With r²SCAN, we obtain for Rh5Ge3 (space group P63/mcm, no. 193) a volume of the unit cell (Z = 2) of 236.5 Å³ and a volume per atom of 14.78 Å³.
With PBE, we obtain for TaNbMo2Ir4Si4 (space group Pm, no. 6) (remark: doubtful) a volume of the conventional unit cell of 177.2 Å³ and a number of formula units Z of 1.
Calculations on Ga2YN3 (space group I-4m2) with PBEsol yield a unit cell volume of 160.2 Å³ and a number of formula units Z of 2.
Calculations on Ti4Ni5Ga (space group P4/mmm, no. 123) with PBEsol yield a cell volume (10 atoms) of 128.8 Å³.
With r²SCAN, we obtain for HfTiS4 (space group Pmn21, no. 31) a unit cell volume of 267.7 Å³ and a number of formula units Z of 2.
With SG4, we obtain for Pb3ZnSnTe5 (space group R3m) a volume of the conventional unit cell (hexagonal axes) of 907.3 Å³ and a number of formula units Z of 3.
Calculations on W2MoMnB4 (space group Pmm2, no. 25) with r²SCAN yield a unit cell volume of 79.44 Å³ and a number of formula units Z of 1.
With PET-OMat-S (machine-learned potential), we obtain for MnCo3 (space group P4/mmm, no. 123) a volume of the unit cell of 45.67 Å³ and a number of formula units Z of 1.